Calculated properties

Calculations on orthorhombic InMgY3CaSe8 in Pmc21 with r2SCAN+rVV10 yield a cell volume V (Z = 2) of 798.8 Å³.

With HSE06+D3(BJ), we obtain for monoclinic Ga3InTeSe2S in Cm a cell volume (16 atoms) of 408.8 Å³.